La3Pb in Pm-3m by DFT (PBEsol) -> cell volume V 123.8 Å³, number of atoms in the cell 4, volume per atom 30.94 Å³
YGe2 in I4_1/amd by DFT (PBEsol) -> cell volume V 253.0 Å³, number of atoms in the cell 12
Sc4Ni6SiGe in P-3m1 by DFT (PBEsol) -> cell volume V 163.6 Å³, number of formula units Z 1
SnSi5C6 in Pmm2 by HSE06 hybrid DFT -> cell volume V 132.8 Å³, number of atoms in the cell 12
ReZnBiO7 in P-3 by r2SCAN+rVV10 -> cell volume V 285.6 Å³, number of atoms in the cell 20
Ta4Hf8Sc4C15 in P2/c by r2SCAN meta-GGA -> cell volume V 777.5 Å³, number of formula units Z 2
PaSr2Li3Se6 in C2/m by r2SCAN+rVV10 -> cell volume V 608.6 Å³, number of atoms in the cell 24
IrLaYSr2 in P4/mmm by revTPSS -> cell volume V (5 atoms) 191.1 Å³, volume per atom 38.21 Å³